Simulation summary

Zn4MnIn2Te8 (space group I-4m2) | r²SCAN+rVV10 | cell volume V 930.9 Å³ | number of formula units Z 2
Al4InGaN2 (space group P-6m2) | r²SCAN+SOC | cell volume V 107.7 Å³ | number of formula units Z 1
Sc₂C (space group P6₃mc, hexagonal) | PBEsol | cell volume V 104.2 Å³ | number of formula units Z 2
ordered Sn₀.₁₂₅Si₀.₈₇₅C (space group R3m, rhombohedral) | PBE | cell volume V (hexagonal axes) 536.8 Å³ | number of atoms in the cell 48
CaMg₁₄W (space group P6̄m2, hexagonal) | PBEsol | cell volume V (16 atoms) 355.5 Å³
Ru₂TaSn (space group Fm3̄m, cubic) | PBEsol | cell volume V (Z = 4) 252.1 Å³
La3Pt2Si6 (space group P-4m2) | r²SCAN | cell volume V 222.4 Å³ | number of formula units Z 1 | volume per atom 20.22 Å³
CsKBe2O3 (space group Cm) | r²SCAN+rVV10 | cell volume V 456.7 Å³ | number of atoms in the cell 28
Th3SiC (space group Cmcm) | r²SCAN | cell volume V (20 atoms) 483.2 Å³ | volume per atom 24.16 Å³
Y₄BiSe₄ (space group I4/m, tetragonal) | r²SCAN | cell volume V 508.0 Å³ | number of formula units Z 2 | volume per atom 28.22 Å³
Mg₂AlGaAs₂O₂ (space group Pc, monoclinic) | PBEsol | cell volume V 266.6 Å³ | number of formula units Z 2
ScSb₃Se₂Te₄ (space group Pm, monoclinic) | PET-MAD-S 1.6+D3(BJ) (machine-learned potential) | cell volume V 304.0 Å³ | number of atoms in the cell 10